Na6MnO4 in P63mc, at 300 K by r²SCAN+U -> lattice thermal conductivity (κ$_l$) along [100] 1.9 W m⁻¹ K⁻¹, lattice contribution to the b-axis thermal conductivity 1.9 W m⁻¹ K⁻¹, κ$_{lat}$ (c axis) 2.1 W m⁻¹ K⁻¹
Mn2NiRhN in P4/mmm by DFT-r2SCAN -> ρλ along the worst axis 15.9 ×10⁻¹⁶ Ω m²
tetragonal Au$_3$Ca$_2$Zn$_5$ in P$\bar{4}$m2 by DFT-r2SCAN -> volume-normalised absorption cross-section of a small spherical particle in water over 400–700 nm 26 μm²/μm³, volume-normalised absorption cross-section of a small spherical particle in water over 700–1350 nm 3.1 μm²/μm³
cubic AgCu$_4$Sn in F$\bar{4}$3m by MACE-MPA-0 (machine-learned potential) -> atomic volume 14.8 A^3/atom
tetragonal In$_5$LaPd in P4/mmm by DFT-r2SCAN -> ω$_p$ 5.27 eV, rms electron group velocity at E$_F$ 7.77 ×10⁵ m/s, interconnect figure of merit ρλ 14.5 ×10⁻¹⁶ Ω m², plasma frequency along the direction where it is lowest 4.46 eV, Drude plasma energy (maximum over directions) 5.64 eV, product of resistivity and electron mean free path along the most favourable axis 13.0 ×10⁻¹⁶ Ω m²
monoclinic Cs$_2$F$_6$Rb$_3$Tl in C2/m by DFT-r2SCAN -> minimum Rb–F interatomic distance 2.79 Å, minimum Tl–F interatomic distance 2.83 Å, minimum Cs–F interatomic distance 2.92 Å
PdSi(101) (Pnma) on a CaO(100) (Fm$\bar{3}$m) substrate by r²SCAN+rVV10 with HSE06 band edges (remark: this method failed a lab check: a barrier's change between two metals on one substrate) -> n-type barrier height 2.62 eV, p-type barrier height 2.69 eV
orthorhombic Ba$_2$SSe in Pmmn, calculated at 600 K by r²SCAN+rVV10 -> lattice thermal conductivity along the a axis within a single 100 nm grain 1.8 W m⁻¹ K⁻¹, single-grain lattice thermal conductivity κ$_l$ (b axis, 100 nm grain) 1.9 W m⁻¹ K⁻¹, single-grain lattice thermal conductivity κ$_l$ (c axis, 100 nm grain) 1.7 W m⁻¹ K⁻¹
rhombohedral Ag$_3$Ca$_4$Sn(11$\bar{2}$0) in R$\bar{3}$m, Ag3Ca4Sn-terminated, with Ag3Ca4Sn beneath by DFT-r2SCAN -> Ag surface-atom displacement along the outward normal, referenced to the slab center -0.30 Å, Ca surface-atom displacement along the outward normal, referenced to the slab center 0.09 Å, Sn surface-atom displacement along the outward normal, referenced to the slab center 0.03 Å
SnGeCl4 in C2/m by r²SCAN+rVV10 -> energy above the convex hull 102 meV/atom, atomization energy per atom 3.12 eV per atom, calculated density 3.38 g/cm3, ΔE$_f$ with SOC -0.982 eV per atom
SnGeS4 in I-4, +1.5% biaxial strain in the (100) plane by DFT-PBEsol -> energy relative to the unstrained structure 1.532 meV/atom, average of the two in-plane principal stresses (tension taken as positive) 0.624 GPa
hexagonal Ba$_2$LaZn$_6$ in P6/mmm by DFT-r2SCAN -> partial DOS of Ba 5d states at E$_F$ per eV and Ba atom 1.50, partial DOS of La 5d states at E$_F$ per eV and La atom 2.37, partial DOS of La 4f states at E$_F$ per eV and La atom 0.19, partial DOS of Zn 3d states at E$_F$ per eV and Zn atom 0.008